{"compound": "tetragonal Cu2As", "space_group": "P4/nmm", "method": "MACE-MPA-0 (machine-learned potential)", "lowest optical phonon frequency at Γ (imaginary shown as negative) [cm^-1]": 63.13}
{"compound": "Mg5AuZn2", "space_group": "I4/mcm", "method": "DFT (r2SCAN)", "worst-axis resistivity scaling figure of merit ρ_0 × λ [×10⁻¹⁶ Ω m²]": 17.2}
{"compound": "orthorhombic La4SiO8", "space_group": "Pnma", "system": "substitutional Zr impurity at the La site (Zr_La), Wyckoff position 4c at (0.01, 0.25, 0.01)", "method": "hybrid DFT (HSE06)", "triple acceptor level (-2/-3) above E_v [eV]": 5.60, "triple acceptor level (-2/-3) below E_c [eV]": 0.10}
{"compound": "tetragonal AlWGe", "space_group": "I4mm", "method": "DFT (LDA)", "remark": "doubtful: it includes the strain energy of another functional's geometry", "enthalpy of mixing ΔH_mix from the I4/mmm end members WGe2 and WAl2 [meV per atom]": -94.29}